{"compound": "rhombohedral SrZrP2", "space_group": "R-3m", "method": "r2SCAN meta-GGA", "mean imaginary part of the interband dielectric function from 800 to 2500 nm": 11}
{"compound": "monoclinic CaAu2Sb2", "space_group": "P2_1/m", "method": "r²SCAN+rVV10", "mean imaginary part of the interband dielectric function from 800 to 2500 nm": 25}
{"compound": "orthorhombic BaRh3GeB", "space_group": "Cmcm", "method": "r2SCAN meta-GGA", "mean imaginary part of the interband dielectric function from 800 to 2500 nm": 26}
{"compound": "orthorhombic Sr3Ga2Si3", "space_group": "Cmcm", "method": "r2SCAN meta-GGA", "mean imaginary part of the interband dielectric function from 800 to 2500 nm": 20}
{"compound": "monoclinic SrPtAs2", "space_group": "P2/m", "method": "r2SCAN meta-GGA", "mean imaginary part of the interband dielectric function from 800 to 2500 nm": 6.4}
{"compound": "ScRuSi2", "space_group": "Pnma", "method": "r2SCAN meta-GGA", "mean imaginary part of the interband dielectric function from 800 to 2500 nm": 21}
{"compound": "tetragonal LaMgFeAl2", "space_group": "P4/mmm", "method": "r2SCAN meta-GGA", "mean imaginary part of the interband dielectric function from 800 to 2500 nm": 19}
{"compound": "monoclinic Co3Pt", "space_group": "C2/m", "method": "r2SCAN meta-GGA", "mean imaginary part of the interband dielectric function from 800 to 2500 nm": 50}
{"compound": "ScRh2PdB", "space_group": "P4/mmm", "method": "r2SCAN meta-GGA", "mean imaginary part of the interband dielectric function from 800 to 2500 nm": 23}
{"compound": "ScPd8Bi2", "space_group": "C2/m", "method": "r2SCAN meta-GGA", "mean imaginary part of the interband dielectric function from 800 to 2500 nm": 43}
{"compound": "Y4GaS3", "space_group": "I4/mmm", "method": "r2SCAN meta-GGA", "mean imaginary part of the interband dielectric function from 800 to 2500 nm": 16}
{"compound": "tetragonal NbNiIn", "space_group": "I4mm", "method": "r2SCAN meta-GGA", "mean imaginary part of the interband dielectric function from 800 to 2500 nm": 26}